DFT results

CV in #63 by HSE06 (remark: doubtful: it includes the strain energy of another functional's geometry) -> ΔEf -0.1 eV atom⁻¹ [expt.: CV (cubic face-centered, Fm-3m): formation enthalpy -0.523 eV/atom]
AgF7K3 in #8 by r2SCAN -> electron density-of-states effective mass 19 m0, CB effective density of states at 300 K 2.1e+21 cm⁻³, E_CBM(opposite spin) − E_CBM 0.10 eV, hole eff. mass 42 m0, hole density-of-states effective mass 29 m0, valence-band effective DOS at 300 K 3.9e+21 cm⁻³
MoCo5Al2 in R-3m by HISS (remark: doubtful: the run may have ended in a false, metastable or unconverged electronic or spin state) -> net magnetization 0.6 μ_B/atom
a-In0.08Ge0.09As0.1Te0.73 by r2SCAN+rVV10 (remark: a learned potential made the glass) -> vibrational specific heat (harmonic, T = 500 K) 0.212 kJ/(kg K), vibrational specific heat (harmonic, T = 600 K) 0.213 kJ/(kg K)
Mg4O9Sb2 in #165, Sb_Mg defect, site 4d at 1/3 2/3 0.02 by HSE06 -> transition level (3+/+) above Ev 2.85 eV, transition level (3+/+) below Ec 1.97 eV
Na3PaSn2Te6 in C2/m, 119Sn Mössbauer spectrum by r2SCAN+rVV10 -> δIS (Sn, rel. to CaSnO3 or SnO2) 3.66 mm/s, Sn Mössbauer ΔEQ 0.10 mm/s, Sn-site Vzz -1.24 ×10²¹ V/m², electric field gradient asymmetry η at the tin nucleus 0.17
CoP4Sr5 in #115 by r2SCAN -> net magnetization 0.0 μ_B/atom
Nb2Pt in #140, at 9 GPa by HSE06 -> mean atomic volume 17 Å^3/atom
ordered Hf0.5Ti0.5P in #164 by r2SCAN -> Hf 5d PDOS at EF (states/eV/Hf atom) 0.42, Ti 3d PDOS at EF (states/eV/Ti atom) 0.69, P 3p PDOS at EF (states/eV/P atom) 0.048
C6H6AgNO4 in #14 by r2SCAN+rVV10 -> nearest-neighbour O–H distance 0.97 angstrom, nearest-neighbour C–H distance 1.08 angstrom, nearest-neighbour C–O distance 1.26 angstrom, nearest-neighbour O–N distance 1.31 angstrom, NN C–C separation 1.37 angstrom, nearest-neighbour Ag–O distance 2.19 angstrom
B2CS in I-42d by r2SCAN -> me* in the ab plane 0.26 m0, electron m* (∥ c) 5.7 m0
Cl6PuSr in #148 by r2SCAN+rVV10 -> μ_0M_s 0.20 T
beta-OsP4 in P-1, (111) surface, ending in P over P and Os by r2SCAN -> electron work function 5.1 eV
Pd15Ga4Bi in P4/mmm by r2SCAN -> density of states at the Fermi level 0.66 per eV per atom
AlCo2Ni in #119 by r2SCAN -> ρλ product along the least favorable axis 9.31 ×10⁻¹⁶ Ω m², transport spin polarization Pt 80 %
BBa2PPd6 in #166 by r2SCAN -> interband ε2 at 3 eV 9.5, interband ε2 at 5 eV 5.8